DFT results

- cubic BaIrP (barium iridium phosphide) in P213, no. 198: r2SCAN meta-GGA cell volume V (12 atoms) 274.7 Å³